First-principles data

According to PET-OMat-S (machine-learned potential), Al3NP2 (space group P3m1) (remark: without LO-TO splitting) has a maximum zone-center phonon frequency (no LO-TO splitting) of 658 cm-1.
According to PBEsol, CsCl-type MgAu (remark: without LO-TO splitting) has a maximum zone-center phonon frequency (no LO-TO splitting) of 205 cm-1.
According to PBEsol, cubic RuRhAgTi (space group F-43m) (remark: without LO-TO splitting) has a maximum zone-center phonon frequency (no LO-TO splitting) of 208 cm-1.
At the r2SCAN+rVV10 level, LiSrP (space group P-6m2) (remark: without LO-TO splitting) shows a maximum zone-center phonon frequency (no LO-TO splitting) of 433 cm-1.
According to PBEsol, ScAgSn (space group F-43m) (remark: without LO-TO splitting) has a maximum zone-center phonon frequency (no LO-TO splitting) of 204 cm-1.
At the PET-MAD-S 1.6 (machine-learned potential) level, monoclinic ordered Ta0.5Nb0.5C (space group Cm) (remark: without LO-TO splitting) shows a maximum zone-center phonon frequency (no LO-TO splitting) of 612 cm-1.
According to r2SCAN, monoclinic YBiSb2O8 (space group C2) (remark: without LO-TO splitting) has a maximum zone-center phonon frequency (no LO-TO splitting) of 709 cm-1.
At the SevenNet-l3i5 (machine-learned potential) level, trigonal TaNbN (space group P3m1) (remark: without LO-TO splitting) shows a maximum zone-center phonon frequency (no LO-TO splitting) of 603 cm-1.
At the PBEsol level, cubic Cu3OI (space group Pm-3m) (remark: without LO-TO splitting) shows a maximum zone-center phonon frequency (no LO-TO splitting) of 313 cm-1.
At the PBE level, tetragonal Hf2Li (space group I4/mmm) (remark: without LO-TO splitting) shows a maximum zone-center phonon frequency (no LO-TO splitting) of 367 cm-1.
According to PBEsol, orthorhombic RuW2MoC4 (space group Pmm2) (remark: without LO-TO splitting) has a maximum zone-center phonon frequency (no LO-TO splitting) of 741 cm-1.
According to revPBE, NbTa (space group Pm-3m) (remark: without LO-TO splitting) has a maximum zone-center phonon frequency (no LO-TO splitting) of 188 cm-1.